{"compound": "cubic InTi3", "space_group": "No. 221", "method": "r²SCAN-L", "volume [Å³ per atom]": 18.0}
{"compound": "trigonal K2GeF6", "space_group": "No. 164", "system": "electrons as charge carriers", "method": "r²SCAN + SOC", "Seebeck coefficient at 900 K (doping 1e+18 per cm³) [μV/K]": -583, "Seebeck coefficient at 900 K (doping 1e+19 per cm³) [μV/K]": -386, "Seebeck coefficient at 900 K (doping 1e+20 per cm³) [μV/K]": -197, "Seebeck coefficient at 900 K (doping 1e+21 per cm³) [μV/K]": -61}
{"compound": "hexagonal Co4CeB", "space_group": "No. 191", "method": "DFT-r2SCAN", "density [g/cm³]": 8.66, "energy above competing phases [meV/atom]": 40, "cohesive energy [eV/atom]": 5.03, "states at Fermi level [per eV per atom]": 0.84}
{"compound": "rhombohedral CuK5Sb2", "space_group": "No. 166", "method": "GW (G0W0 from r²SCAN)", "calculated least direct gap [eV]": 2.00, "quasiparticle weight at valence top": 0.73, "quasiparticle weight at conduction bottom": 0.78, "calculated band gap with spin-orbit coupling [eV]": 1.71, "calculated least direct gap with spin-orbit coupling [eV]": 1.87}
{"compound": "rhombohedral SnSi8C", "space_group": "No. 160", "method": "DFT-PBEsol", "formation energy [eV per atom]": 0.28}
{"compound": "trigonal Ga3Pb3Ge2SbO14", "space_group": "No. 150", "system": "V_Ga (q = 0) center, 46-atom cell, from the pure elements", "method": "SevenNet-0 (machine-learned potential)", "formation energy [eV]": 7.50}
{"compound": "orthorhombic GaNi5Y12", "space_group": "No. 71", "method": "DFT-r2SCAN", "permittivity at 633 nm (ε1)": -2.3, "permittivity at 633 nm (ε2)": 18}
{"compound": "monoclinic La6CP2S3", "space_group": "No. 12", "method": "r²SCAN+rVV10", "nearest neighbours (La–C) [Å]": 2.74, "nearest neighbours (La–P) [Å]": 2.93, "nearest neighbours (La–S) [Å]": 2.94}
{"compound": "AgZnF6", "space_group": "R-3", "method": "DFT-r2SCAN", "shear modulus [GPa]": 24.3, "Young's modulus [GPa]": 57.4, "Poisson ratio": 0.18, "density [g/cm³]": 4.67, "hydrostatic bulk modulus [GPa]": 25.5, "universal anisotropy index": 3.5}
{"compound": "C18H24N10O12Zn", "space_group": "P-1", "method": "r²SCAN+rVV10 shifted to the HSE06 gap", "refractive index at long wavelengths": 1.76, "electronic permittivity": 3.10, "refractive index at 589 nm": 1.81, "birefringence at long wavelengths": 0.459, "birefringence at 589 nm": 0.536, "Abbe number": 20}
{"compound": "cubic RuTiTe", "space_group": "No. 216", "system": "(111) surface", "method": "r²SCAN+rVV10", "remark": "may be polar", "surface energy [J/m²]": 1.86}
{"compound": "Pnma PdSi(011) on I-42m Ag2ZnSnS4(103)", "method": "r²SCAN+rVV10 with HSE06 band edges", "remark": "this method failed a lab check: a barrier's change between two metals on one substrate", "electron barrier [eV]": 0.21, "hole barrier [eV]": 1.12}
{"compound": "triclinic Ag2BaSiSe3S", "space_group": "No. 1", "method": "r²SCAN+rVV10", "isochoric specific heat at 298 K [J/(g K)]": 0.286}
{"compound": "rhombohedral ScAuS2", "space_group": "No. 166", "system": "on the lattice of AuAlS2", "method": "DFT-HSE06", "calculated band gap [eV]": 1.47}
{"compound": "monoclinic YRb2CsF6", "space_group": "No. 12", "method": "DFT-r2SCAN", "mean Bader basin volume (Cs) [Å³]": 36.8, "mean Bader basin volume (Rb) [Å³]": 28.4, "mean Bader basin volume (Y) [Å³]": 12.3, "mean Bader basin volume (F) [Å³]": 19.0}
{"compound": "tetragonal CuTiHf", "space_group": "No. 129", "method": "DFT-PBEsol", "density of states within about 0.2 eV of the Fermi level [states/eV per atom]": 0.612, "shear modulus (Hill average) [GPa]": 59.25, "Young's modulus (Hill average) [GPa]": 154.8, "elastic constant C11 [GPa]": 213.5, "elastic constant C12 [GPa]": 78.25, "elastic constant C13 [GPa]": 108.6}